Simulation summary

crystal, symmetry, method, remark, result
cubic MgTiRhGa, #216, r2SCAN, signs depend on the cell's orientation, Pockels coefficient (r41) -0.81 pm/V
trigonal Ca3Al3SbSi2O14, #150, r2SCAN, signs depend on the cell's orientation, Pockels coefficient (r11) 1.25 pm/V; Pockels coefficient (r41) 0.32 pm/V
hexagonal SrTa4O11, #182, r2SCAN, signs depend on the cell's orientation, Pockels coefficient (r41) -0.84 pm/V
monoclinic Li2ZnGeO4, #7, r2SCAN, signs depend on the cell's orientation, Pockels coefficient (r51) -0.28 pm/V; Pockels coefficient (r23) 0.18 pm/V; Pockels coefficient (r42) 0.17 pm/V; Pockels coefficient (r33) -0.02 pm/V